Calculated properties

When V2S5 (P21/m) is calculated with rev-vdW-DF2, the volume of the unit cell (Z = 2) is 279.2 Å³.
We ran r2SCAN+U on AgMnF5 (C2/c) and found that its unit-cell volume is 390.6 Å³ and its number of formula units Z is 4.
We ran r2SCAN meta-GGA on mixed-valence perovskite CsAuI3 and found that its conventional cell volume is 857.2 Å³ and its number of formula units Z is 4.
When BiSbSTe2 (P2/m) is calculated with r2SCAN+D3(BJ), the cell volume V is 308.6 Å³ and the number of atoms in the cell is 10.
We ran r2SCAN meta-GGA on CrCo2Ni9 (P4/mmm) and found that its conventional cell volume (12 atoms) is 129.5 Å³ and its volume per atom is 10.79 Å³.
We ran r2SCAN meta-GGA on Y4Mg5Co2 (P2/m) and found that its cell volume V (Z = 1) is 271.8 Å³ and its volume per atom is 24.71 Å³.
When Ga3AsS3 (Pc) is calculated with r2SCAN meta-GGA, the volume of the unit cell (Z = 2) is 315.7 Å³ and the volume per atom is 22.55 Å³.
We ran PET-MAD-S 1.6 (machine-learned potential) on Zn2Si (Fd-3m) and found that its cell volume is 364.7 Å³, its number of atoms in the cell is 24 and its volume per atom is 15.20 Å³.
We ran MACE-MPA-0 (machine-learned potential) on Lu3Si2N3O4 (I-4m2) and found that its cell volume V is 247.6 Å³ and its number of formula units Z is 2.
We ran DFT-LDA on CsRbCdZn2O4 (Cm) and found that its cell volume is 283.7 Å³, its number of formula units Z is 2 and its volume per atom is 15.76 Å³.
We ran DFT (PBEsol) on LaRuCoB2 (I-4m2) and found that its volume of the unit cell is 141.6 Å³ and its number of formula units Z is 2.
When Y2Fe2GaGe2Si (P1) is calculated with r2SCAN meta-GGA, the unit cell volume (16 atoms) is 284.3 Å³ and the volume per atom is 17.77 Å³.
When Hf2CoGe (P21/m) is calculated with DFT (PBEsol), the unit cell volume (8 atoms) is 134.6 Å³.
We ran PET-MAD-S 1.6+D3(BJ) (machine-learned potential) on ScCl3 (R-3) and found that its unit cell volume (hexagonal axes, 24 atoms) is 619.3 Å³.
When PrMnSi (P4/nmm) is calculated with r2SCAN meta-GGA (remark: doubtful), the cell volume V is 129.5 Å³ and the number of atoms in the cell is 6.
When Li2GeTe3 (Imm2) is calculated with HSE06 hybrid DFT, the conventional cell volume (Z = 2) is 362.1 Å³.
We ran r2SCANh on chromium difluoride (P21/c) and found that its unit cell volume is 77.76 Å³ and its number of atoms in the cell is 6.
When CrFeCoNi (Pmm2) is calculated with DFT (PBEsol), the volume of the conventional unit cell is 42.01 Å³ and the number of atoms in the cell is 4.
We ran r2SCAN+rVV10 on (N2H6)(AsF3)F2 (Ama2) and found that its volume of the unit cell is 497.8 Å³ and its number of formula units Z is 4.
When AgMnTe2 (Pna21) is calculated with r2SCAN meta-GGA, the volume of the conventional unit cell (Z = 4) is 493.4 Å³.
We ran SevenNet-l3i5 (machine-learned potential) on Na2TaNbO6 (Pm) and found that its unit-cell volume is 128.6 Å³ and its number of atoms in the cell is 10.
We ran PET-OMat-S (machine-learned potential) on KMn4As3 (P4/mmm) (remark: doubtful: it relaxed to a cell whose proportions differ from the given one's by over 8%) and found that its cell volume V (Z = 1) is 151.6 Å³.
When Zn5SeTe4 (I-4m2) is calculated with DFT (PBEsol), the cell volume V is 534.9 Å³ and the number of formula units Z is 2.
We ran DFT-LDA on Y2InAlO6 (R3) and found that its unit cell volume (hexagonal axes) is 358.4 Å³ and its number of formula units Z is 3.